DFT results

Cs3Rb2I5 in C2/m; r²SCAN+rVV10; energy above the convex hull: 28 meV per atom; cohesion energy: 2.86 eV atom⁻¹; density: 3.76 g/cm³; DFT+SOC formation energy: -1.725 eV atom⁻¹
Zr3GeO8 in I-42m, (110) surface; r2SCAN; γ_surf: 1.59 J/m^2
(001) monoclinic Ti8C2N surface in #12, 4.5-Å-thick slab; AM05; WF: 3.58 eV
TiNiCuAl, film, in (110) orientation,, slab thickness of about 8 Å; HSE06; calculated electronic band gap: 0.00 eV
HgCdTe2 (001) (P-4m2) [zincblende (100)] covered by ZnSnSb2 (100) (I-42d); r²SCAN+rVV10 (remark: not checked against measurements); VBM of the film relative to the substrate: 0.55 eV; CBM of the film relative to the substrate: 0.56 eV
GaN (100) (F-43m) covered by KCl (100) (Fm-3m); r²SCAN+rVV10 with HSE06 band edges; VBM of the film relative to the substrate: -3.09 eV; CBM of the film relative to the substrate: 0.498 eV
trigonal MgHgS2 in #156; r²SCAN with spin–orbit coupling; spin splitting of the valence band: 4 meV; valence-band spin-splitting constant: 0.25 eV Å; SOC-induced conduction-band spin splitting: 0.00 meV; k-linear conduction-band spin-splitting coefficient: 0.11 eV Å
MnAgZn in P4/nmm; r2SCAN; CIE L*: 78; CIELAB a*: 10; b*: -2; CIELAB chroma C*: 10